Simulation summary

Ba₂TiSnO₆ (space group Fm-3m), temperature: 600, bands: hse06, carriers: electrons, doping: 21 by phonons at Γ and the response to a field (r2SCAN) => AMSET input static dielectric constant ε0 29.8, effective polar phonon energy 73 meV
SmBiO₂S (space group P3m1), temperature: 300, carriers: holes, doping: 19 by phonons at Γ and the response to a field (PBEsol) => AMSET input static dielectric constant ε0 28.2, effective polar phonon energy 45 meV
Pt₂TeBr₂ (space group I-4m2), temperature: 300, carriers: electrons, doping: 19 by phonons at Γ and the response to a field (r2SCAN+D4) => AMSET input static dielectric constant ε0 10.4, effective polar phonon energy 11 meV
BaPb₃Ti₄O₁₂ (space group I4mm), temperature: 300, bands: hse06, carriers: holes, doping: 19 by phonons at Γ and the response to a field (r2SCAN) => AMSET input static dielectric constant ε0 50.2, effective polar phonon energy 61 meV
Rb2PtTe2 (space group Immm), temperature: 300, bands: hse06, carriers: holes, doping: 19 by phonons at Γ and the response to a field (r2SCAN+rVV10) => AMSET input static dielectric constant ε0 8.9, effective polar phonon energy 12 meV
CaHgO2 (space group R-3m), temperature: 300, bands: hse06, carriers: holes, doping: 19 by phonons at Γ and the response to a field (r2SCAN) => AMSET input static dielectric constant ε0 7.3, effective polar phonon energy 53 meV